crystal, symmetry, method, total spin moment [μB/formula unit]
Y₂IrSe₅, C2, r2SCAN+rVV10, 0.00